Calculated properties

Compound, Space group, System, Method, Remark, Result, experimental value
magnesium mercury selenide (Mg₃Hg₄Se₇), "R3m, rhombohedral", R3m order with 29% unlike pairs, B3LYP+SOC, -, calculated E_g^dir 0.742 eV, -
Ti2MnB6, R-3m, -, PET-OMat-S (machine-learned potential), -, volume 8.2 Å3/atom, -
C₂₀F₂₈MgN₂, "P1̄, triclinic", -, r2SCAN+rVV10 shifted to the HSE06 gap, -, "threshold energy for direct absorption of 1 per micrometer 5.32 eV; calculated absorption onset relative to the band gap 0.26 eV; threshold energy for direct absorption of 10 per micrometer 5.56 eV; direct absorption coefficient at 589 nm 0.00 per μm; ideal solar cell efficiency η (thickness L = 0.5 μm, direct absorption) 0.0 %", -
potassium sodium gallium arsenide (K₂NaGaAs₂), "Ibam, orthorhombic", -, r2SCANh, -, magnetic moment 0.00 μB per atom, -
cesium calcium thulium chloride (CsCaTmCl₆), "P312, trigonal", -, HSE06 hybrid DFT, 4f levels left out, calculated minimum direct band gap 7.21 eV, -
O₈RbS₂V, "R3̄, rhombohedral", -, r2SCAN+U, -, ab-plane effective electron mass 5.8 mₑ, -
9R-CsF₃Ni, -, -, r2SCAN+U shifted to the HSE06 gap, -, zero-frequency electronic refractive index 1.57; ε_inf 2.45; index of refraction n for 589 nm light 1.58; birefringence in the long-wavelength limit 0.011; optical birefringence at 589 nm 0.011; Abbe value 73, "CsF3Ni (P63/mmc): refractive index 1.4784 (at 589 nm, middle principal value)"
SiO2, Imma, -, r2SCAN meta-GGA, -, minimum silicon–oxygen bond distance d_min 1.59 Å, -
needle-like HfSe₃Sr, "Pnma, orthorhombic", -, r2SCAN+rVV10, -, b-axis hole effective mass 0.39 mₑ; hole mass parallel to the c-axis 0.53 mₑ; a-axis hole effective mass 0.59 mₑ, -
tetragonal Ge₂O₇Y₂, -, -, r2SCAN meta-GGA, -, rms displacement of Y along c at 298 K 0.067 Å; Y RMS displacement ⊥ c at 298 K 0.067 Å; rms displacement of Ge along c at 298 K 0.069 Å; Ge RMS displacement ⊥ c at 298 K 0.062 Å; rms displacement of O along c at 298 K 0.090 Å; O RMS displacement ⊥ c at 298 K 0.091 Å, -
infinite-layer SrCuO2, P4/mmm, "(001) surface, ending in half a plane of Sr over CuO2", r2SCAN meta-GGA, -, outward shift δz of outer Sr atoms with respect to mid-slab -0.34 Å, -
intermetallic Ba₂Zn, "I4/mmm, tetragonal", -, r2SCAN meta-GGA, -, superconducting energy gap 0.080 meV; London penetration depth λ_L 68 nm; coherence length ξ 760 nm; phonon-enhanced Sommerfeld coefficient 12 mJ/(K² mol of formula units); total DOS at the Fermi level (both spins) 1.13 per eV per atom; plasma frequency 3.5 eV, -
hafnium titanium nitride (Hf₄TiN₅), "I4/m, tetragonal", -, r2SCAN meta-GGA, -, electric field gradient V_zz at Hf -0.80 ×10²¹ V/m²; quadrupole asymmetry parameter for hafnium 0.56; Hf quadrupolar coupling magnitude 65.5 MHz; Hf NQR frequency ν_NQR (highest line) 13.6 MHz; electric field gradient V_zz at Ti 1.31 ×10²¹ V/m²; quadrupole asymmetry parameter for titanium 0.00, -
VFe, Pm-3m, (210) surface, r2SCAN meta-GGA, -, specific surface energy 2.70 J/m², -
intermetallic NiRhPt₂, "P4/mmm, tetragonal", -, r2SCAN meta-GGA, -, ω_p 6.73 eV; square root of the mean-square Fermi velocity 4.38 ×10⁵ m/s; ρ_0 × λ 5.36 ×10⁻¹⁶ Ω m²; lowest free-carrier plasma energy 6.58 eV; maximum plasma frequency 6.81 eV; ρ_0λ along the best axis 5.32 ×10⁻¹⁶ Ω m², -
tetragonal SeTl, -, -, r2SCAN+rVV10, -, elongation of the Wulff shape 1.51; flatness of the equilibrium crystal habit 1; area fraction of the dominant facet family in the Wulff shape 40 %; area-averaged γ of the equilibrium crystal shape (ECS) 0.38 J/m²; E_form (5 nm NP) -0.285 eV per atom; ECS sphericity 0.94, -